DFT results

According to r2SCAN+rVV10, orthorhombic SrCaZnSbAs [Cmc2₁, No. 36] (temperature: 300 K) has a κ_lat (a axis) of 2.4 W/m-K, a b-axis lattice thermal conductivity of 1.4 W/m-K and a κ_ph ∥ c of 1.9 W/m-K.

At the r2SCAN level, monoclinic YPdGe₃ [P2/m, No. 10] shows a L* of 78, a CIELAB red-green coordinate a* of 1, a b* value of 1 and a C* (CIELAB color) of 1.